Simulation summary

Q: What does GFN1-xTB (tight binding) give for MgTi<sub>2</sub>O<sub>4</sub> [Cmcm] (-3% biaxial strain parallel to (001))?
A: The near-Fermi-level density of states (DOS, window half-width ≈ 0.4 eV) is 0.919 states/eV per atom, the ΔE vs. the undeformed cell is 12.41 meV atom⁻¹ and the mean in-plane stress (negative in compression) is -7.822 GPa.

Q: What does r2SCAN+rVV10 give for cadmium hydroxide bromide [P6<sub>3</sub>mc]?
A: The volume is 16 A^3/atom.

Task: estimate the r2SCAN+rVV10 result for La6P2Te3Se [C2/m] (remark: metallic, and in good metals electrons carry most of the heat).
Answer: Pugh's ductility index (B/G) 1.82, speed of sound (longitudinal) 4.37 km s⁻¹, transverse sound velocity 2.46 km s⁻¹, mean sound velocity v<sub>m</sub> 2.74 km s⁻¹, Debye temperature 260 K and minimal lattice thermal conductivity (k<sub>min</sub>) 0.53 W/m-K

Q: What does HSEsol give for zinc metagermanate [Amm2] (+2% [010] uniaxial strain)?
A: The calculated E<sub>g</sub> (direct) is 3.202 eV.